Calculated properties

| Formula | Symmetry | Functional | Formation energy [eV/atom] |
|---|---|---|---|
| TlInPo2 | I4/mcm | r2SCAN+rVV10 | -0.33 |
| intermetallic MnNi2Be | P4/mmm | r2SCAN+rVV10 | -0.36 |